Calculated properties

Ti4AuC2S (P-6m2); DFT (LDA); cell volume 100.5 Å³; number of formula units Z 1; volume per atom 12.56 Å³